Computed values

crystal & space group & system & method & remark & result \\
\hline
CuZn(110) on Ta2O5(100) (B-type pentoxide structure) & - & - & r²SCAN+rVV10 & - & spacing 2.07 Å \\
monoclinic Si5Ge3Sn2 & Cm & +0.75% uniaxial strain along [001] & DFT-PBEsol & - & energy relative to the unstrained cell 0.519 meV/atom; uniaxial stress, positive in tension 1.020 GPa \\
monoclinic Ba6PS2At3 & C2/m & - & r²SCAN+rVV10 & - & electrons per atom (filled shells, At 6p) 5.7; band centre from the Fermi level (filled shells, At 6p) -5.07 eV \\
tetragonal Cu2MnAlTe4 & I-42m & at 300 K & r²SCAN+rVV10 & metallic, and in good metals electrons carry most of the heat; the lattice part leaves out scattering by electrons, so may be too high & lattice thermal conductivity within one 100 nm grain (a) 3.5 W/(m K); lattice thermal conductivity within one 100 nm grain (b) 3.5 W/(m K); lattice thermal conductivity within one 100 nm grain (c) 3.3 W/(m K) \\
orthorhombic TiSi (001)/rhombohedral Ge4As2Te7 (0001) stack & - & - & r²SCAN+rVV10 & - & shortest distance across 2.71 Å; interface dipole -0.376 eV \\
triclinic ZrAl2B28 & P1 & - & r²SCAN shifted to the HSE06 gap & - & refractive index at long wavelengths 3.74; electronic permittivity 14.0; refractive index at 589 nm 3.35; birefringence at long wavelengths 0.185; birefringence at 589 nm 0.262; onset of direct absorption at 1 per μm 0.68 eV \\
cubic silicon(IV) chloride & I-43m & at 1.5 GPa & GW (G₀W₀@HSE06) & - & calculated band gap 9.26 eV \\
tetragonal TiTa2Si2 & P4/mbm & - & DFT-r2SCAN & - & quadrupole coupling size (Ta) 318 MHz; highest NQR line (Ta) 67.4 MHz; field gradient Vzz (Si) 1.28 ×10²¹ V/m²; field gradient's asymmetry (Si) 0.27 \\
BiGaO3/BaxSr1−xTiO3 (x = 0.5) heterojunction, pseudomorphic on SrTiO3(001) & - & - & a dielectric-dependent hybrid + spin-orbit coupling & this method failed a lab check: barrier for electrons & electron barrier from the first layer into the second -0.415 eV \\
orthorhombic BaSr3O4 & Cmmm & Tb incorporated on the Sr sublattice, site 2b at 0.5 0 0 & r²SCAN with HSE06 band edges & 4f levels left out & transition level above valence band (+1/0) 4.16 eV; transition level below conduction band (+1/0) 0.01 eV \\
rhombohedral Y2Co14Ga3 & R3m & - & DFT-r2SCAN & - & net moment 1.19 μB per atom \\
lithiowodginite (LiTa3O8) & - & C incorporated on the O sublattice, site 8f at 0.12 0.32 0.08 & r²SCAN with HSE06 band edges & - & zero phonon line (hole capture at charge +2) 2.56 eV; relaxation energy (hole capture at charge +2) 1.22 eV; mean phonon energy (hole capture at charge +2) 99 meV; classical barrier to nonradiative capture (hole capture at charge +2) 0.37 eV; emission peak if radiative (hole capture at charge +2) 1.34 eV; emission width at 300 K (hole capture at charge +2) 0.83 eV \\
Sn2Si2Ge & R3m & -0.8% uniaxial strain along [0001] & PET-OMat-S (machine-learned potential) & - & lowest optical phonon at the zone centre (negative if imaginary) 35.56 cm⁻¹ \\
monoclinic CH4N6 & P21/c & - & DFT-HSE06 & - & calculated band gap 5.39 eV \\
trigonal La2PdPt3Al2 & P3m1 & - & DFT-r2SCAN & - & mean Bader basin volume (La) 21.6 Å³; mean Bader basin volume (Pd) 23.4 Å³; mean Bader basin volume (Pt) 27.5 Å³; mean Bader basin volume (Al) 8.6 Å³ \\
PtTe2 monolayer in contact with NiAl (110) & - & - & r²SCAN+rVV10 & - & unrelaxed work of separation 1.085 J/m²; spacing 2.554 Å; work function of the contact 4.908 eV; change of vacuum level on adding the sheet -0.308 eV \\